DFT results

crystal	space group	method	result
P4 Rh2 Sr1	I4/mmm	r2SCAN	volume of the conventional unit cell (14 atoms) 256.9 Å³; volume per atom 18.35 Å³
Fe1 Ni4 Pd3	I4/mmm	EAM (force field)	unit-cell volume 203.1 Å³; number of formula units Z 2
Mn1 N3 Sr1 Ti1	C2/m	r2SCAN	cell volume V 301.7 Å³; number of atoms in the cell 24
Ag5 Al4	Immm	PET-OMAD-S (machine-learned potential)	conventional cell volume 290.1 Å³; number of formula units Z 2
Al1 Fe4 Pt5	P4/mmm	r2SCAN	volume of the conventional unit cell 139.9 Å³; number of atoms in the cell 10; volume per atom 13.99 Å³
As2 Fe6 Ge4 Sc1	P6/mmm	PBE	unit-cell volume (13 atoms) 182.7 Å³
Cs1 K3 Se6	Cm	PET-OMAD-S+D3(BJ) (machine-learned potential)	cell volume 570.1 Å³; number of formula units Z 2
Sc2CuAg	Fm-3m	PET-OMat-S (machine-learned potential)	volume of the conventional unit cell (16 atoms) 301.1 Å³
PbCrF6	Fm-3m	SCAN+rVV10	volume of the conventional unit cell (32 atoms) 612.4 Å³
KMoTe2	P-1	r²SCAN+rVV10	unit cell volume (Z = 4) 431.5 Å³; volume per atom 26.97 Å³
LuSi (lutetium monosilicide)	Cmcm	r²SCANh	unit cell volume 159.1 Å³; number of formula units Z 4
IrRhZnGa	F-43m	PET-MAD-S 1.6 (machine-learned potential)	conventional cell volume (Z = 4) 215.8 Å³
NaPbInCl6	P-31c	r²SCAN+rVV10	cell volume (18 atoms) 485.3 Å³; volume per atom 26.96 Å³
S1 Se1 Zr1	P3m1	rev-vdW-DF2	conventional cell volume 71.49 Å³; number of atoms in the cell 3
Mg4Hg3Pb	Im-3m	r2SCAN	unit-cell volume (Z = 2) 349.8 Å³
Mo2 S2 Se1 Te1	P3m1	vdW-DF	volume of the conventional unit cell 137.4 Å³; number of formula units Z 1; volume per atom 22.90 Å³
Mo1 Rh1 Ti2	Pm3̄m	vdW-DF3-opt1	unit cell volume (Z = 4) 237.6 Å³; volume per atom 14.85 Å³
As1 Mg4 N6 P1	Cm	PET-OMAD-S (machine-learned potential)	volume of the unit cell 276.3 Å³; number of atoms in the cell 24
Au3 Cu1 In2 Ir2 Sc8	Pm	HSE06	unit cell volume (Z = 1) 307.5 Å³; volume per atom 19.22 Å³
Cu3TaTe3S	R3m	HSEsol	unit cell volume (hexagonal axes, Z = 3) 590.6 Å³
Ba1 Bi1 Y1	I4/mmm	PBEsol	unit cell volume 433.5 Å³; number of atoms in the cell 12; volume per atom 36.13 Å³
MnP-type palladium monogermanide	-	PET-OMat-S (machine-learned potential)	conventional cell volume 133.0 Å³; number of formula units Z 4; volume per atom 16.63 Å³
Ge2 Hf3 N8 Si1	Pm	PET-MAD-S 1.6+D3(BJ) (machine-learned potential)	unit cell volume (Z = 1) 195.0 Å³; volume per atom 13.93 Å³
H4 Li4 O10 S1 Se1	P1	PBEsol	unit-cell volume (20 atoms) 214.0 Å³; volume per atom 10.70 Å³
C11H6ClO3P	P-1	LDA	unit-cell volume 450.8 Å³; number of atoms in the cell 44
Br2 Hf1 I4 Ru1	C2/m	rVV10	conventional cell volume (Z = 2) 535.8 Å³
Pd2Ge	P4/nmm	r²SCAN+SOC	unit cell volume (Z = 2) 92.82 Å³; volume per atom 15.47 Å³
orthorhombic silicon diselenide	Ibam	vdW-DF-cx	unit-cell volume (12 atoms) 327.2 Å³
B2 Fe2 Mn3	C2/c	r2SCAN	volume of the unit cell (28 atoms) 294.6 Å³
8H-silicon carbide	-	MACE-MPA-0 (machine-learned potential)	conventional cell volume (16 atoms) 169.0 Å³
Ti2Ru2C3N	Cmmm	HSE12s	unit cell volume (16 atoms) 157.8 Å³
Ir1 Ru3	P6₃/mmc	WC	volume of the conventional unit cell 108.5 Å³; number of formula units Z 2